First-principles data

* TiSn2 (space group No. 140): DFT (LDA) density of states N(E) averaged over approximately EF ± 0.2 eV 0.613 states/eV per atom
* MgIrCuSn (space group No. 216): DFT-r2SCAN free-carrier plasma frequency 6.82 eV, root-mean-square Fermi velocity 8.58 ×10⁵ m/s, figure of merit ρ0λ 9.32 ×10⁻¹⁶ Ω m²
* Cu7Ag3 (space group No. 123): DFT-r2SCAN C_abs/V of a small sphere in water (400–700 nm) 30 μm²/μm³, C_abs/V of a small sphere in water (700–1350 nm) 1.1 μm²/μm³
* Cu4Ge3SiO12 (space group No. 25): r2SCAN+rVV10 and HSE06 maximum thickness-shear electromechanical coupling coefficient k² 0.1 %, maximum e31,f of a clamped film 0.03 C m⁻², highest figure of merit for piezoelectric energy harvesting 0.01 GPa
* Na4HfTe4 (space group No. 121): r2SCAN with spin–orbit coupling magnitude of the valence-band spin splitting 15 meV, spin-splitting parameter α of the valence band 0.29 eV Å, spin-orbit-induced spin splitting in the conduction band 7 meV, CB spin-splitting coefficient α 0.20 eV Å
* BaNiIrO6 (space group No. 149): r2SCAN+U me* (DOS) 6.8 mₑ, Nc at 300 K 4.4e+20 cm^-3, energy of the next same-spin conduction band above the lowest conduction band 0.02 eV, effective hole mass 16 mₑ, DOS effective mass m*_DOS (holes) 14 mₑ, valence-band effective DOS at 300 K 1.3e+21 cm^-3
* a-Si0.62Al0.38O1.551N0.172: r2SCAN+rVV10 (remark: a learned potential made the glass) dens. 2.69 g/cm³
* cubic Na3Sb (space group No. 225): HSE06 with spin–orbit coupling intrinsic Seebeck coefficient at 600 K -618 μV K⁻¹, intrinsic Seebeck coefficient at 900 K -416 μV K⁻¹
* double perovskite Sr2InNbO6 (space group No. 14): DFT-r2SCAN Nb rms displacement from equilibrium along a, ⟨u_a²⟩^(1/2), at 298 K 0.057 angstrom, rms vibrational amplitude of Nb in the b direction at 298 K 0.057 angstrom, square root of the c-axis mean-square displacement (MSD) of Nb at 298 K 0.057 angstrom, O rms displacement from equilibrium along a, ⟨u_a²⟩^(1/2), at 298 K 0.087 angstrom, rms vibrational amplitude of O in the b direction at 298 K 0.092 angstrom, square root of the c-axis mean-square displacement (MSD) of O at 298 K 0.089 angstrom
* Sc3Ni4Ge4 (space group No. 71): DFT-r2SCAN shortest Ni–Ge bond length 2.39 angstrom, shortest Sc–Ge bond length 2.78 angstrom
* P2Te2O9 (space group No. 9): DFT-r2SCAN bulk modulus B0 60 GPa
* UAsTe (space group No. 139), (001) surface, Te termination above U: DFT-r2SCAN WF 5.02 eV
* NaCu2ZrCl8 (space group No. 2): r2SCAN+U+rVV10 formation energy relative to the convex hull 35 meV per atom, mass per unit volume 3.05 g/cm³
* Sn3SbO4F3 (space group No. 146): DFT-PBEsol lowest Γ-point phonon frequency excluding acoustic modes (imaginary reported as negative) 50.76 1/cm, direction-averaged optical dielectric constant 4.539, static refractive index n(0) averaged over directions 2.131, ne − no 0.213
* HoOs2Si2 (space group I4/mmm): DFT-r2SCAN R(450 nm) 36 %, R(550 nm) 37 %, R(633 nm) 40 %, R(650 nm) 44 %
* Eu2SiO3Cl2 (space group I4/m), at 300 K: DFT-r2SCAN phonon thermal conductivity in the a direction inside one 100 nm grain 0.65 W m⁻¹ K⁻¹, lattice contribution to the thermal conductivity along b within one grain of size 100 nm 0.65 W m⁻¹ K⁻¹, lattice contribution to the thermal conductivity along c within one grain of size 100 nm 0.70 W m⁻¹ K⁻¹
* Pnma GeSe(100) on P-4m2 CdZnTe2(100) [zincblende (110)], fit 2: r2SCAN+rVV10 with HSE06 band edges VBM of GeSe relative to CdZnTe2 0.546 eV, CBM of GeSe relative to CdZnTe2 0.349 eV
* Ba4ZnCdAs4 (space group No. 8): DFT-PBEsol calculated energy band gap 0.38 eV
* La6RhSe3S2 (space group No. 12): r2SCAN+rVV10 ε2 at 0.5 eV excluding the intraband (Drude) term 55, ε2 at 0.75 eV excluding the intraband (Drude) term 30, ε2 at 1 eV excluding the intraband (Drude) term 20, ε2 at 1.25 eV excluding the intraband (Drude) term 11, ε2 at 1.5 eV excluding the intraband (Drude) term 6.8, ε2 at 2 eV excluding the intraband (Drude) term 4.1
* Li8PbO6 (space group No. 148), Cr replacing Li, at (0.02, 0.37, 0.88), Wyckoff 18f: r2SCAN with HSE06 band edges (remark: further charges may be stable) FWHM at 300 K of the luminescence from hole capture by a centre of charge +2 0.68 eV
* Y2Rh2Sn3 (space group C2/m): DFT-r2SCAN principal component of the electric field gradient at the yttrium site -4.66 ×10²¹ V/m², ηQ(Y) 0.69, principal component of the electric field gradient at the rhodium site 5.46 ×10²¹ V/m², ηQ(Rh) 0.58
* ordered BeTe0.5S0.5 (space group No. 122): DFT-r2SCAN energy offset between the first and second valence bands 0.11 eV
* RbCaTiCl6 (space group No. 15): r2SCAN+U+rVV10 magnetic moment 0.11 Bohr magnetons per atom
* SrMg4Ga2 (space group Cmmm): DFT-r2SCAN bulk modulus B0 43 GPa
* KRhF5 (space group No. 74): DFT-r2SCAN E(VB) − E(VB−1) in the spin channel of the valence-band maximum 0.07 eV
* ErIrSi (space group No. 62): DFT-r2SCAN shortest Ir–Si bond length 2.46 angstrom, shortest Er–Si bond length 2.90 angstrom
* Cu2AgAu2Ga2 (space group No. 12): DFT-r2SCAN ε2 at 0.5 eV excluding the intraband (Drude) term 81, ε2 at 0.75 eV excluding the intraband (Drude) term 63, ε2 at 1 eV excluding the intraband (Drude) term 53, ε2 at 1.25 eV excluding the intraband (Drude) term 36, ε2 at 1.5 eV excluding the intraband (Drude) term 26, ε2 at 2 eV excluding the intraband (Drude) term 13
* Ni2Pd2Au3In2 (space group No. 2), P-1 site ordering, fraction of unlike pairs = 43%: SG4 calculated energy band gap 0.00 eV
* AgZn3InS5 (space group No. 1), (011) surface: DFT-r2SCAN γ_surf 0.43 J/m2
* ZnMnSi2O6 (space group C2/c): DFT-r2SCAN mass per unit volume 4.09 g/cm³, energy above the convex hull of competing phases 20 meV per atom, cohesive energy 5.63 eV atom⁻¹
* BaAgTeF (space group No. 129): r2SCAN+rVV10 shortest Ba–F bond length 2.66 angstrom, shortest Ag–Te bond length 2.88 angstrom
* AgF2 (space group Immm): r2SCAN+rVV10 E(VB) − E(VB−1) in the spin channel of the valence-band maximum 0.09 eV